Computed values

Formula & Space group & System & Method & Result & measured \\
\hline
tetragonal Co2CaSi2 & #139 & (1 0 0) face, d_slab = 11.5 Å & PBEsol+DMFT & γ 8.000 mJ/(mol K²) & - \\
orthorhombic AuPd2V & #69 & - & PBEsol+DMFT & γ 33.552 mJ/(mol K²) & - \\
orthorhombic InAuPtRh & #47 & - & r²SCAN & E above hull 54 meV/atom; cohesive energy per atom 4.51 eV atom⁻¹; DOS at the Fermi level 0.82 per eV per atom; unenhanced Sommerfeld coefficient γ 7.76 mJ/(mol K²); theoretical density 15.44 g/cc; ΔH_f (incl. SOC) -0.276 eV atom⁻¹ & - \\
tetragonal Bi4Au4Ca & #87 & - & r2SCAN+rVV10 & E above hull 58 meV/atom; cohesive energy per atom 3.29 eV atom⁻¹; DOS at the Fermi level 0.34 per eV per atom; unenhanced Sommerfeld coefficient γ 7.20 mJ/(mol K²); theoretical density 11.68 g/cc; ΔH_f (incl. SOC) -0.207 eV atom⁻¹ & - \\
monoclinic IrAlLi4O6 & #5 & - & r²SCAN & E above hull 18 meV/atom; cohesive energy per atom 4.92 eV atom⁻¹; DOS at the Fermi level 0.11 per eV per atom; unenhanced Sommerfeld coefficient γ 3.1 mJ/(mol K²); theoretical density 5.51 g/cc; ΔH_f (incl. SOC) -2.088 eV atom⁻¹ & - \\
Mg3Zn2In & P4/mmm & - & r²SCAN & E above hull 64 meV/atom; cohesive energy per atom 1.83 eV atom⁻¹; DOS at the Fermi level 0.33 per eV per atom; unenhanced Sommerfeld coefficient γ 4.62 mJ/(mol K²); theoretical density 4.59 g/cc & - \\
tetragonal Cu3Pd2 & #139 & - & r2SCAN, harmonic & upper-to-lower edge frequency ratio of the lowest phonon band gap (r2SCAN, 1 if no gap) 1; r2SCAN ZPE 29.2 meV/atom; vib. entropy (298 K, r2SCAN) 173.0 J/(mol K) & - \\
tetragonal Cu3Pt4Si & #139 & - & r²SCAN & E above hull 35 meV/atom; cohesive energy per atom 5.25 eV atom⁻¹; DOS at the Fermi level 0.33 per eV per atom; unenhanced Sommerfeld coefficient γ 6.16 mJ/(mol K²); theoretical density 15.45 g/cc; ΔH_f (incl. SOC) -0.342 eV atom⁻¹ & - \\
trigonal GeSi3 & #164 & - & PET-OMAD-S (machine-learned potential) & lowest optical-branch frequency at the BZ center (negative for an imaginary mode) 59.74 cm⁻¹; mean linear expansion coefficient α at 300 K 1.712 ppm/°C; linear thermal expansivity normal to the c-axis at 300 K 4.373 ppm/°C; linear expansion coefficient α_∥c at 300 K -3.610 ppm/°C; Grüneisen coefficient at a temperature of 300 K 0.252; isobaric heat capacity at 300 K 83.60 J/(mol K) & - \\
chalcopyrite CuGaSe2 & I-42d & - & PBEsol & lowest optical-branch frequency at the BZ center (negative for an imaginary mode) 63.83 cm⁻¹; mean linear expansion coefficient α at 300 K 7.777 ppm/°C; Grüneisen coefficient at a temperature of 300 K 0.905; isobaric heat capacity at 300 K 95.00 J/(mol K); entropy (298.15 K) 144.84 J/(mol K) & linear thermal expansion coefficient 13.1 10⁻⁶/K (chalcopyrite, along a, 300 to 670 K) \\
tetragonal GaNi3 & #139 & - & r²SCAN & E above hull 31 meV/atom; cohesive energy per atom 4.45 eV atom⁻¹; DOS at the Fermi level 1.34 per eV per atom; unenhanced Sommerfeld coefficient γ 12.68 mJ/(mol K²); theoretical density 9.21 g/cc & GaNi3 (Cu3Au type, Pm-3m): Sommerfeld coefficient 24 mJ/(mol K²) \\
tetragonal Pd7GeSb2 & #139 & - & r²SCAN & E above hull 93 meV/atom; cohesive energy per atom 4.14 eV atom⁻¹; DOS at the Fermi level 0.23 per eV per atom; unenhanced Sommerfeld coefficient γ 5.4 mJ/(mol K²); theoretical density 10.12 g/cc; ΔH_f (incl. SOC) -0.371 eV atom⁻¹ & - \\